Computed values

Formula & Symmetry & Method & Volume-normalized absorption cross section of a small nanosphere in water (400–700 nm) [μm²/μm³] & Volume-normalized absorption cross section of a small nanosphere in water (700–1350 nm) [μm²/μm³] \\
\hline
Ca2Au3AlGe4 & P-4m2 & DFT (r2SCAN) & 14 & 6.8 \\
NbMoCr4 & F-43m & DFT (r2SCAN) & 8.0 & 2.8 \\
Ni6RhPt & P4/mmm & DFT (r2SCAN) & 12 & 3.3 \\
Mn2Co4GaSi & R-3m & DFT (r2SCAN) & 7.8 & 6.9 \\
V5Mo2 & C2/m & DFT (r2SCAN) & 10 & 4.1 \\
CrCoRh4Ga2 & P4/mmm & DFT (r2SCAN) & 12 & 3.4 \\
Ba2PdZnAl6 & R-3m & DFT (r2SCAN) & 12 & 5.2 \\
Mg4In2Bi & Cmcm & DFT (r2SCAN) & 9.5 & 2.9 \\
NaAmO2 & I41/amd & DFT (r2SCAN) & 2.1 & 21 \\
ScHfAu & C2/m & DFT (r2SCAN) & 18 & 6.1 \\
Cu3GeSe2S2 & C2 & DFT (r2SCAN) & 9.8 & 14 \\
Pd4Zn3Si & I4/mmm & DFT (r2SCAN) & 32 & 2.9 \\